Pt2SnS6 in C2/m, interstitial H (H_{i}) by DD-RSH-CAM → (+/0) thermodynamic transition level above the valence band edge 1.20 eV, (+/0) thermodynamic transition level below the conduction band edge 0.80 eV, (0/-) thermodynamic transition level above the valence band edge 1.33 eV, (0/-) thermodynamic transition level below the conduction band edge 0.67 eV
Ca4Al6O12Te in I-43m by DFT-r2SCAN → τ_4ph⁻¹/τ_tot⁻¹ for heat-carrying modes (r2SCAN-BTE, T = 300 K) 19.7 %